crystal & symmetry & functional & remark & excess enthalpy over a mechanical mixture of Imma ZrNbW and Imma ZrVW [meV atom⁻¹] \\
\hline
intermetallic Zr$_4$Nb$_3$VW$_4$ & #10 & r²SCAN+SOC & doubtful: it includes the strain energy of another functional's geometry & 2.582 \\